Calculated properties

[r2SCAN] Sc2TiO5 (Cmc21, no. 36): dimensionless Fröhlich coupling strength for electrons = 4.78, electron polaron binding energy E_p = 435 meV, hole–LO-phonon Fröhlich coupling α_h = 3.15, E_b (hole polaron) = 278 meV, ⟨ħω_LO⟩ = 84 meV